* Sr2TiO(PO4)2 (Cc), Ti vacancy: r²SCAN with HSE06 band edges number of unpaired spins in charge state +4 0.00, number of unpaired spins in charge state +3 1, number of unpaired spins in charge state +1 1, number of unpaired spins in charge state -1 1, number of unpaired spins in charge state -2 0.00
* WSi2N4 on PtTe2: r²SCAN+rVV10 binding energy per unit area 16.7 meV/Å², interlayer distance 3.54 angstrom, interface dipole Δ -0.206 eV
* corundum-type Ti2O3 (R-3c): r2SCAN meta-GGA longitudinal sound velocity 8.82 km s⁻¹, S-wave velocity VS 4.57 km s⁻¹, Debye temperature θD 699 K; vs observed: longitudinal speed of sound = 8.523 km/s (α-Al2O3 type, 300 K, Hill average of single-crystal constants, ultrasonic pulse), transverse speed of sound = 4.543 km/s (α-Al2O3 type, 296 K, Hill average of single-crystal constants, ultrasonic pulse), Debye temperature = 674 K (corundum, calorimetric)
* Ca2PtSi2 (P4/mbm): r2SCAN meta-GGA average Ca Bader charge 1.32 e, average Pt Bader charge -1.51 e, average Si Bader charge -0.56 e
* TaTiCo2 (P21/m): r2SCAN meta-GGA ΔEf -0.20 eV atom⁻¹
* V3CrRu4 (Im-3m): PBEsol+DMFT maximum long-time d-shell magnetic moment in the paramagnetic phase 2.509 Bohr magnetons, instantaneous d-shell moment (maximum over sites) 3.042 Bohr magnetons
* CoGe2 (Fm-3m): r2SCAN meta-GGA D_calc 7.72 g/cm³, decomposition energy (negative if stable) 62 meV per atom, crystal binding energy relative to isolated atoms 4.17 eV atom⁻¹, D(EF) 0.42 per eV per atom; vs observed: CoGe2 (face-centered orthorhombic): density = 7.5 g/cm³
* V3W5 (Im-3m): r2SCAN meta-GGA (remark: without LO-TO splitting) ω_max(Γ) 302 cm⁻¹
* MgTe (R-3m), under biaxial strain of +1% in the (0001) plane: r²SCAN+D4 energy difference ΔE with respect to the unstrained lattice 1.688 meV per atom, mean in-plane stress σ∥ (positive = tensile) 0.803 GPa
* ZrTi2SnS8 (P2/m), +1.5% biaxial strain in the (001) plane: r²SCAN+D3(BJ) minimum optical phonon frequency ω_min at the Γ point (imaginary modes negative) -93.06 cm⁻¹
* Ca2YMg3 (P4/mmm): r2SCAN meta-GGA dip position in the reflection spectrum 440 nm, R at the reflectance dip 50 %
* HoRh (Pm-3m): r2SCAN meta-GGA resistivity ρ at 300 K 6.0 uOhm cm